DFT results

formula & space group & theory & colour CIELAB (L*) & colour CIELAB (a*) & colour CIELAB (b*) & colour CIELAB (C*) \\
\hline
Zr3ZnS & Cmcm & r²SCAN & 76 & 0.00 & 3 & 3 \\
Ba₃Au₄Zn₇ & C2/m & r²SCAN & 82 & 1 & 2 & 3 \\
URu₆P₄ & P6̄m2 & r²SCAN & 77 & 1 & -1 & 1 \\
MgZrNiZn & F4̄3m & r²SCAN & 73 & -1 & -6 & 6 \\